Computed values

Sn2SiGeO8 (I-4m2) was studied in r2SCAN-L, where its unit cell volume equals 267.0 Å³, its number of formula units Z equals 2 and its volume per atom equals 11.12 Å³.

monoclinic GaAlP2 (Cm) was studied in MACE-MPA-0 (machine-learned potential), where its cell volume V equals 499.7 Å³ and its number of formula units Z equals 6.

monoclinic CuNbO3 (C2/m) was studied in PBEsol, where its volume of the conventional unit cell (Z = 8) equals 553.0 Å³.

monoclinic Cu3AlGa2O6 (C2/m) was studied in PBEsol, where its volume of the unit cell (Z = 2) equals 254.5 Å³.

Within r2SCAN+rVV10, Ba3Sn2As4 (C2/c) is found to have a unit-cell volume of 1203 Å³ and a number of atoms in the cell of 36.

Within r2SCAN+rVV10, KNaPb2Br6 (R3) is found to have a volume of the conventional unit cell (hexagonal axes, 30 atoms) of 1052 Å³.

Within optB86b-vdW, rhombohedral TlF (R-3c) is found to have a unit cell volume (hexagonal axes, 36 atoms) of 862.2 Å³.

orthorhombic Sn2CSi5 (Cmm2) was studied in LDA, where its unit cell volume equals 313.0 Å³ and its number of formula units Z equals 2.

Within PET-OMAD-S (machine-learned potential), orthorhombic MgZnO2 (Cmmm) is found to have a unit cell volume of 198.2 Å³ and a number of atoms in the cell of 16.

orthorhombic Ga5PAs3Sb (Imm2) was studied in LDA, where its volume of the unit cell equals 460.1 Å³, its number of atoms in the cell equals 20 and its volume per atom equals 23.00 Å³.

Within HSE06+D3, Mo2S3 (P21/m) is found to have a cell volume V of 156.2 Å³ and a number of atoms in the cell of 10.

Within r²SCAN, tetragonal Na2Zn2AsP (P4mm) is found to have a unit cell volume (6 atoms) of 116.2 Å³.

trigonal W3TiSi2C6 (P31m) was studied in MACE-MPA-0 (machine-learned potential), where its conventional cell volume (Z = 1) equals 143.1 Å³ and its volume per atom equals 11.93 Å³.

Within rev-vdW-DF2, cubic CsRbKIrBr6 (F-43m) is found to have a unit cell volume (40 atoms) of 1382 Å³.

MgCu4Zn2Ga (P4/mmm) was studied in optPBE-vdW, where its cell volume (8 atoms) equals 111.4 Å³ and its volume per atom equals 13.93 Å³.

orthorhombic Hf5TiSn2Ge (Amm2) was studied in vdW-DF2, where its unit cell volume (18 atoms) equals 395.8 Å³.